Computed values

formula, symmetry, functional, 4d-projected electron count per Mo site in the occupied bands, mean energy of the filled molybdenum 4d states measured from the Fermi level [eV]
Ti2TaW2Mo4, C2/m, r2SCAN, 5.3, -2.11